Computed values

L10 PtZn (P4/mmm, No. 123); anisotropic Eliashberg theory in PBEsol; critical temperature within the anisotropic Migdal–Eliashberg formalism 0.0 K
PdGaSb (F4̄3m, No. 216); anisotropic Eliashberg theory in PBEsol; critical temperature within the anisotropic Migdal–Eliashberg formalism 1.1 K
LiTc₂B₂ (P4/mbm, No. 127); anisotropic Eliashberg theory in PBEsol; critical temperature within the anisotropic Migdal–Eliashberg formalism 0.0 K
ScZrN₂ (P4/mmm, No. 123); anisotropic Eliashberg theory in PBEsol; critical temperature within the anisotropic Migdal–Eliashberg formalism 1.2 K
rock-salt SnAs; anisotropic Eliashberg theory in PBEsol; critical temperature within the anisotropic Migdal–Eliashberg formalism 0.7 K [measured: superconducting temperature = 3.65 K]
LaCuSnH (P3̄m1, No. 164); anisotropic Eliashberg theory in PBEsol; critical temperature within the anisotropic Migdal–Eliashberg formalism 0.1 K
MgHfBi (I4/mmm, No. 139); anisotropic Eliashberg theory in PBEsol; critical temperature within the anisotropic Migdal–Eliashberg formalism 0.0 K
Nb₃TcH₈ (Pm3̄m, No. 221); anisotropic Eliashberg theory in PBEsol; critical temperature within the anisotropic Migdal–Eliashberg formalism 1.2 K
ScMg₃ (Fm3̄m, No. 225); anisotropic Eliashberg theory in PBEsol; critical temperature within the anisotropic Migdal–Eliashberg formalism 0.0 K
Ba₂CuSi₂P (P3m1, No. 156); anisotropic Eliashberg theory in PBEsol; critical temperature within the anisotropic Migdal–Eliashberg formalism 0.6 K
Th3ScPb3Bi (R3m); anisotropic Eliashberg theory in PBEsol; critical temperature within the anisotropic Migdal–Eliashberg formalism 0.0 K
ZrNb2MoN4 (P-6m2); anisotropic Eliashberg theory in PBEsol; critical temperature within the anisotropic Migdal–Eliashberg formalism 0.9 K
LiZrOsSn (F4̄3m, No. 216); anisotropic Eliashberg theory in PBEsol; critical temperature within the anisotropic Migdal–Eliashberg formalism 4.6 K
LuPtAu (I4mm); anisotropic Eliashberg theory in PBEsol; critical temperature within the anisotropic Migdal–Eliashberg formalism 0.0 K
HfCuSiAs (P4/nmm, No. 129); anisotropic Eliashberg theory in PBEsol; critical temperature within the anisotropic Migdal–Eliashberg formalism 0.0 K
Nb₇Ru (Im3̄m, No. 229); anisotropic Eliashberg theory in PBEsol; critical temperature within the anisotropic Migdal–Eliashberg formalism 3.2 K